HfZr2N (Cmc21), dilute In solute
functional: DFT-r2SCAN
heat of solution of In: 0.21 eV
heat of solution of In at saturation: 1.34 eV
change of volume by one atom of In: -1.1 Å³